Calculated properties

| crystal | space group | method | result |
|---|---|---|---|
| PbAuAsO$_4$ | P2/c, monoclinic | HSE06 | calculated direct band gap 2.28 eV; bandgap calculated with spin–orbit coupling (SOC) 2.00 eV; calculated smallest direct gap including spin–orbit coupling (SOC) 2.00 eV |
| Sc6C3S2 | C2/m | r2SCAN | elastic constant C$_{44}$ 76.0 GPa; elastic constant C$_{55}$ 79.4 GPa; elastic constant C$_{66}$ 85.0 GPa; elastic constant C$_{15}$ -8.7 GPa; elastic constant C$_{25}$ 10.0 GPa; elastic constant C$_{35}$ 0.3 GPa |